Simulation summary

When La1 Sc1 Se3 (Pnma) is calculated with r2SCAN, Reuss's bound at 300 K, the r2SCAN Reuss-averaged bulk modulus at 300 K is 62.0 GPa.
When O4 Si1 Sr2 (Pnma) is calculated with r2SCAN, Reuss's bound at 300 K, the r2SCAN Reuss-averaged bulk modulus at 300 K is 77.1 GPa.